Simulation summary

Compound  Space group  Functional  Result
Al$_2$Mg$_5$Po$_3$Se$_5$  Cm, No. 8  r2SCAN+rVV10  volume of the unit cell 895.5 Å³; number of atoms in the cell 30
Mg$_2$O$_4$Ti  C2/m, No. 12  DFT (PBEsol)  conventional cell volume 162.0 Å³; number of formula units Z 2; volume per atom 11.57 Å³
Ni5AuAgIn5  Cm  SevenNet-l3i5 (machine-learned potential)  conventional cell volume 435.7 Å³; number of atoms in the cell 24; volume per atom 18.15 Å³
ZnGa2S4  C2  DFT (PBEsol)  unit cell volume (14 atoms) 288.7 Å³; volume per atom 20.62 Å³
AgC$_2$O$_6$Sc  C2/c, No. 15  DFT (r2SCAN)  conventional cell volume 441.6 Å³; number of atoms in the cell 40
Ga$_6$Ni$_7$Sc$_4$  Im$\bar{3}$m, No. 229  DFT (PBE)  volume of the conventional unit cell 499.8 Å³; number of formula units Z 2
PW  P$\bar{6}$m2, No. 187  PET-OMat-S (machine-learned potential)  volume of the conventional unit cell 29.21 Å³; number of formula units Z 1
CaO$_4$Se  Cmcm, No. 63  DFT (r2SCAN)  unit cell volume 363.8 Å³; number of atoms in the cell 24; volume per atom 15.16 Å³
HfTe$_2$Tl  R$\bar{3}$m, No. 166  DFT (r2SCAN)  unit cell volume (hexagonal axes) 380.6 Å³; number of formula units Z 3; volume per atom 31.72 Å³
Hf$_3$NSi$_3$Ta$_2$  P6$_3$/mcm, No. 193  DFT (r2SCAN)  unit-cell volume 275.6 Å³; number of atoms in the cell 18
Al$_2$CuZr  P4/mmm, No. 123  PET-OMat-S (machine-learned potential)  unit cell volume 65.80 Å³; number of atoms in the cell 4
B$_2$Co$_2$La  I4/mmm, No. 139  DFT (r2SCAN)  conventional cell volume 131.9 Å³; number of formula units Z 2; volume per atom 13.19 Å³